Calculated properties

Crystal & Space group & Case & Functional & Ir IS vs. Ir metal [mm/s] \\
\hline
MgHf₂Ir₂ & P4/mbm & Ir-193 Moessbauer spectrometry & r2SCAN meta-GGA & 1.55 \\